DFT results

At the r²SCAN+rVV10 level, AuScTe2 [P21/c] shows an electron effective mass of 1.00 electron masses. At the r²SCAN+U level, Co1 F4 Tl1 [C2/c, No. 15] shows an electron effective mass of 32.00 electron masses. At the r2SCAN level, K1 N2 Pa1 [R$\bar{3}$m, No. 166] shows an electron effective mass of 2.50 electron masses. According to r2SCAN, F6 K1 Rb2 [Pm, No. 6] has an electron effective mass of 5.50 electron masses. According to r2SCAN, BaCuCrS3 [P21/m] has an electron effective mass of 1.70 electron masses. At the r²SCAN+rVV10 level, C$_9$H$_3$N$_3$ [C2/c, No. 15] shows an electron effective mass of 2.70 electron masses. According to r²SCAN+rVV10, 1T-HfSe2 [P-3m1] has an electron effective mass of 0.49 electron masses. According to PBEsol, Hg1 K4 Sb2 [R$\bar{3}$m, No. 166] has an electron effective mass of 0.24 electron masses.